Calculated properties

We ran r²SCAN, from the Fermi surface on Mo₆CsSe₇ in R-3 and found that its directionally averaged Drude plasma energy is 0.88 eV.